First-principles data

LiSr3AlSb2Se2 [No. 10], neutral selenium-site vacancy (V_Se); r2SCAN+rVV10; change of the net moment by a vacancy 0.00 μB
In4SbTe3 [I4/mmm], neutral In vacancy; r2SCAN+rVV10; change of the net moment by a vacancy 0.00 μB
Pb2ZrTiO6 [No. 99], neutral lead-site vacancy (V_Pb); r²SCAN; change of the net moment by a vacancy 0.00 μB
ullmannite-type BiIrS, neutral sulfur-site vacancy (V_S); r²SCAN; change of the net moment by a vacancy 0.00 μB
Sr2BiScO6 [P21/c], neutral O vacancy; r²SCAN; change of the net moment by a vacancy 0.00 μB
CuTaO3 [No. 12], neutral oxygen-site vacancy (V_O); r²SCAN; change of the net moment by a vacancy 0.00 μB
RhTc2O6 [P-31m], neutral O vacancy; r²SCAN; change of the net moment by a vacancy 0.00 μB
Mg2CdZnSe4 [No. 121], neutral selenium-site vacancy (V_Se); r2SCAN+rVV10; change of the net moment by a vacancy 0.00 μB
WMoS4 [No. 51], neutral sulfur-site vacancy (V_S); HSE06+D3; change of the net moment by a vacancy 0.00 μB
ScPtGe [No. 62], neutral platinum-site vacancy (V_Pt); r²SCAN; change of the net moment by a vacancy 0.00 μB
Mg3HgO4 [Pm-3m], neutral O vacancy; r²SCAN; change of the net moment by a vacancy 0.00 μB
CuCdAlTe3 [No. 20], neutral tellurium-site vacancy (V_Te); r2SCAN+rVV10; change of the net moment by a vacancy 0.00 μB
CoWN2 [P63/mmc], neutral N vacancy; r²SCAN; change of the net moment by a vacancy 0.89 μB
ThPt3Al2 [No. 191], neutral platinum-site vacancy (V_Pt); r²SCAN; change of the net moment by a vacancy 0.00 μB
Sc3NiPd2 [P4/mmm], neutral Sc vacancy; r²SCAN; change of the net moment by a vacancy 0.00 μB